## tetragonal ScAuHg (No. 123)
TM results
unit cell volume (6 atoms): 116.1 Å³

## rhombohedral Ti2CAs (No. 160)
r2SCAN meta-GGA results
unit cell volume (hexagonal axes, Z = 3): 159.2 Å³
volume per atom: 13.27 Å³

## HfTiPt9In (I4/mmm)
DFT (PBEsol) results
cell volume: 743.6 Å³
number of atoms in the cell: 48
volume per atom: 15.49 Å³

## hexagonal Nb2BSe (No. 194)
DFT (PBEsol) results
unit cell volume (8 atoms): 118.2 Å³